Calculated properties

r²SCAN with HSE06 band edges predicts that Bi vacancy in Hf2RuPdBi2 in I-42d (in the growth that favours it most) has a formation energy with Fermi level at valence band top (charge +1) of 4.05 eV, a formation energy with Fermi level at valence band top (charge 0) of 4.46 eV, a formation energy with Fermi level at valence band top (charge -2) of 5.78 eV and a formation energy with Fermi level at valence band top (charge -3) of 6.73 eV.
r²SCAN+rVV10 with HSE06 band edges gives Br on Te's site in CaTe2 in Pa-3 (in the growth that favours it most) a formation energy with Fermi level at valence band top (charge +1) of 0.01 eV, a formation energy with Fermi level at valence band top (charge 0) of 0.81 eV and a formation energy with Fermi level at valence band top (charge -1) of 2.04 eV.
r²SCAN+rVV10 with HSE06 band edges gives Sn_As in Ba3Si2As4 in C2/c, No. 15 (site 8f at 0.25 0.2 0.29, in the growth that favours it most) (remark: further charges may be stable) a formation energy with Fermi level at valence band top (charge +3) of 0.76 eV, a formation energy with Fermi level at valence band top (charge +2) of 0.94 eV, a formation energy with Fermi level at valence band top (charge +1) of 1.03 eV, a formation energy with Fermi level at valence band top (charge 0) of 1.48 eV and a formation energy with Fermi level at valence band top (charge -1) of 2.48 eV.
r²SCAN+rVV10 with HSE06 band edges gives N_S in ordered MgTe0.75S0.25 in Pmn21, No. 31 (in the growth that favours it most) (remark: further charges may be stable) a formation energy with Fermi level at valence band top (charge 0) of 1.61 eV and a formation energy with Fermi level at valence band top (charge -1) of 2.38 eV.
r²SCAN+rVV10 with HSE06 band edges gives Mg vacancy in Mg3HgSe4 in P-43m (in the growth that favours it most) a formation energy with Fermi level at valence band top (charge +4) of 1.04 eV, a formation energy with Fermi level at valence band top (charge +3) of 0.87 eV, a formation energy with Fermi level at valence band top (charge +2) of 1.03 eV, a formation energy with Fermi level at valence band top (charge +1) of 1.90 eV, a formation energy with Fermi level at valence band top (charge 0) of 2.27 eV and a formation energy with Fermi level at valence band top (charge -1) of 3.07 eV.
r²SCAN with HSE06 band edges gives Ni_Cu in Cu2Sr4O7 in P21/c, No. 14 (in equilibrium with the phases into which the crystal would decompose) a formation energy with Fermi level at valence band top (charge 0) of 0.40 eV.
r²SCAN+rVV10 with HSE06 band edges predicts that N_Te in Sc2NdNa3Te6 in C2/m, No. 12 (site 8j at 0.25 0.18 0.27, in the growth that favours it most) has a formation energy with Fermi level at valence band top (charge +1) of 2.94 eV, a formation energy with Fermi level at valence band top (charge 0) of 2.35 eV and a formation energy with Fermi level at valence band top (charge -1) of 2.37 eV.
r²SCAN+rVV10 with HSE06 band edges predicts that v_Mg in ordered Mg0.5Cd0.5Te in Cm, No. 8 (site 2a at 0.25 0 0.75, in the growth that favours it most) (remark: further charges may be stable) has a formation energy with Fermi level at valence band top (charge +2) of 1.54 eV, a formation energy with Fermi level at valence band top (charge 0) of 2.29 eV, a formation energy with Fermi level at valence band top (charge -1) of 2.66 eV and a formation energy with Fermi level at valence band top (charge -2) of 3.72 eV.
r²SCAN+rVV10 with HSE06 band edges predicts that v_S in BaTeS3 in Pnma, No. 62 (site 8d at 0.12 0.51 0.84, in the growth that favours it most) (remark: further charges may be stable) has a formation energy with Fermi level at valence band top (charge +2) of -0.90 eV, a formation energy with Fermi level at valence band top (charge +1) of -0.11 eV and a formation energy with Fermi level at valence band top (charge 0) of 0.74 eV.
r²SCAN with HSE06 band edges predicts that H on O's site in Si2ON2 in Cmc21 (in the growth that favours it most) (remark: further charges may be stable) has a formation energy with Fermi level at valence band top (charge 0) of 3.19 eV and a formation energy with Fermi level at valence band top (charge -1) of 6.80 eV.
r²SCAN with HSE06 band edges predicts that P_i in ZnMg2P2 in P3m1, No. 156 (in the growth that favours it most) has a formation energy with Fermi level at valence band top (charge +1) of 1.19 eV, a formation energy with Fermi level at valence band top (charge 0) of 2.03 eV, a formation energy with Fermi level at valence band top (charge -1) of 2.62 eV and a formation energy with Fermi level at valence band top (charge -2) of 5.03 eV.
r²SCAN with HSE06 band edges gives N_O in Ti2ZrPb3O9 in Cm, No. 8 (site 4b at 0.2 0.25 -0.03, in the growth that favours it most) a formation energy with Fermi level at valence band top (charge +3) of 1.20 eV, a formation energy with Fermi level at valence band top (charge +2) of 1.59 eV, a formation energy with Fermi level at valence band top (charge +1) of 2.85 eV, a formation energy with Fermi level at valence band top (charge 0) of 3.48 eV and a formation energy with Fermi level at valence band top (charge -1) of 4.21 eV.